- hexagonal Ti4GeN3 in P6_3/mmc: r2SCAN lowest plasma frequency of any direction 4.17 eV, highest plasma frequency of any direction 4.41 eV, plasma frequency along a 4.41 eV, plasma frequency along b 4.41 eV, plasma frequency along c 4.17 eV, root-mean-square Fermi velocity 4.26 10⁵ m/s